Simulation summary

formula & symmetry & case & theory & result \\
\hline
tetragonal magnesium iridium tin silicide (Mg2Ir5SnSi2) & P4/mbm & - & DFT (r2SCAN) & volume 15 A^3/atom \\
monoclinic yttrium bismuth oxide (YBiO4) & C2/c & at 600 K & DFT (r2SCAN) & cubic-to-harmonic force ratio in percent at classical thermal displacements 22; percentage of the inverse lifetime of heat-carrying phonons due to four-phonon collisions 11; off-diagonal contribution to lattice thermal conductivity in percent 23 \\